crystal	space group	functional	volume [Å³/atom]
Ir₂NiMo	Pmmn, orthorhombic	DFT-r2SCAN	13.6